Calculated properties

| crystal | symmetry | functional | formation enthalpy [eV/atom] |
|---|---|---|---|
| Fe2HF7 | I41md | r2SCAN+U | -2.39 |